## WSb2O6 in P21/c
r2SCANh results
volume of the conventional unit cell (18 atoms): 250.9 Å³